First-principles data

Task: estimate the r2SCAN meta-GGA result for TiV2C3 (C2/m).
Answer: average volume per atom 9.3 Å³ per atom

Task: estimate the r2SCAN+rVV10 result for Fr2HfSe3 (Cmcm).
Answer: average volume per atom 37.8 Å³ per atom

Q: What does GAM give for La2CdCu (P4/mmm)?
A: The average volume per atom is 29.1 Å³ per atom.

Task: estimate the PET-OMAD-S (machine-learned potential) result for BaAg2PtSi (I4mm).
Answer: average volume per atom 21.2 Å³ per atom

Q: What does PET-MAD-S 1.6 (machine-learned potential) give for Ag2MgSiO4 (I-4) (at 4 GPa)?
A: The average volume per atom is 12.6 Å³ per atom.

Q: What does r2SCAN meta-GGA give for ZrMo2N3 (P-6m2)?
A: The average volume per atom is 10.6 Å³ per atom.

Task: estimate the r2SCAN meta-GGA result for ZrTa2Nb (P4/mmm).
Answer: average volume per atom 19.3 Å³ per atom

Q: What does r2SCAN meta-GGA give for SrAgAuZn2 (Imm2)?
A: The average volume per atom is 21.4 Å³ per atom.